Computed values

ordered Mg0.5Cd0.5Se [No. 115], Se-site N by HSE06 -> (3+/2+) thermodynamic transition level above the valence band edge 0.02 eV, (3+/2+) thermodynamic transition level below the conduction band edge 2.47 eV, (2+/+) thermodynamic transition level above the valence band edge 0.06 eV, (2+/+) thermodynamic transition level below the conduction band edge 2.44 eV, (+/-) thermodynamic transition level above the valence band edge 0.53 eV, (+/-) thermodynamic transition level below the conduction band edge 1.97 eV
Zn8Hg7PbS16(011) surface [No. 1] by r2SCAN -> surface energy γ 0.33 J/m^2
Lu4Co7Ga [R-3m] by r2SCAN -> theoretical density 10.81 g cm⁻³, formation energy with respect to competing phases 10 meV per atom, cohesive energy (E_coh) 4.70 eV atom⁻¹, DOS at EF 0.72 per eV per atom
K2CdNpS4 [P2/m] by r2SCAN+rVV10 -> minimum Np–S interatomic distance 2.69 Å, minimum Cd–S interatomic distance 2.74 Å, minimum K–S interatomic distance 3.09 Å